NiF₃ (#221); optB88-vdW; wavenumber of the lowest-lying optical phonon at the Brillouin zone centre (negative if imaginary) -57.37 cm-1
GaAgZr₆ (#200); SevenNet-l3i5 (machine-learned potential); wavenumber of the lowest-lying optical phonon at the Brillouin zone centre (negative if imaginary) 75.64 cm-1
CdSiN₂ (#122), at a pressure of 2 GPa; DFT-PBEsol; wavenumber of the lowest-lying optical phonon at the Brillouin zone centre (negative if imaginary) 126.3 cm-1; κl,avg (300 K) 26.94 W/m·K; κ_lat ⊥ c at 300 K 27.90 W/m·K; lattice thermal conductivity κL along c at 300 K 25.02 W/m·K; direction-averaged lattice contribution to the thermal conductivity at 300 K with every element isotopically pure 28.77 W/m·K
PtHf₂S₂Se₄ (#156); r2SCAN+rVV10; wavenumber of the lowest-lying optical phonon at the Brillouin zone centre (negative if imaginary) 19.83 cm-1
SnZrO₄ (#65), at a pressure of 8 GPa; optB88-vdW; wavenumber of the lowest-lying optical phonon at the Brillouin zone centre (negative if imaginary) 68.08 cm-1
SrRhO6I (P312); MACE-MPA-0+D3(BJ) (machine-learned potential); wavenumber of the lowest-lying optical phonon at the Brillouin zone centre (negative if imaginary) 118.8 cm-1
PtLi₂S₂ (#36); DFT-PBEsol; wavenumber of the lowest-lying optical phonon at the Brillouin zone centre (negative if imaginary) 31.40 cm-1; mean clamped-ion dielectric constant 8.892; mean long-wavelength refractive index 2.982
Hf3TaC4 (P4/mmm); DFT-PBEsol; wavenumber of the lowest-lying optical phonon at the Brillouin zone centre (negative if imaginary) 114.9 cm-1; e-ph resistivity at 300 K (I ∥ ab) 17.23 micro-ohm cm; phonon-limited electrical resistivity ρc at 300 K 13.52 micro-ohm cm; e-ph coupling constant 0.399; electronic mean free path at T = 300 K 10.04 nm
UAsS (#139); DFT-r2SCAN (remark: doubtful); wavenumber of the lowest-lying optical phonon at the Brillouin zone centre (negative if imaginary) 66.08 cm-1
hexagonal close-packed Al, +1.6% [0001] uniaxial strain, lateral dimensions fixed; HISS; wavenumber of the lowest-lying optical phonon at the Brillouin zone centre (negative if imaginary) 141.7 cm-1
ZnCuLa₂ (#25); DFT-PBEsol; wavenumber of the lowest-lying optical phonon at the Brillouin zone centre (negative if imaginary) 58.53 cm-1; e-ph coupling constant 0.856; electronic mean free path at T = 300 K 2.530 nm
V₃TaTi₂C₄ (#164); DFT-PBEsol; wavenumber of the lowest-lying optical phonon at the Brillouin zone centre (negative if imaginary) -69.66 cm-1
AuLi₄Br₅ (#160); PET-OMat-S (machine-learned potential); wavenumber of the lowest-lying optical phonon at the Brillouin zone centre (negative if imaginary) -26.09 cm-1
Al₃NiCoRu (#99); DFT-PBEsol; wavenumber of the lowest-lying optical phonon at the Brillouin zone centre (negative if imaginary) 139.9 cm-1; e-ph resistivity at 300 K (I ∥ ab) 9.380 micro-ohm cm; phonon-limited electrical resistivity ρc at 300 K 10.83 micro-ohm cm; e-ph coupling constant 0.144; electronic mean free path at T = 300 K 21.08 nm
Mo₄CoNb₃ (#123); DFT-PBEsol; wavenumber of the lowest-lying optical phonon at the Brillouin zone centre (negative if imaginary) 64.74 cm-1
TiCoAgCu (F-43m); EAM (force field); wavenumber of the lowest-lying optical phonon at the Brillouin zone centre (negative if imaginary) 155.9 cm-1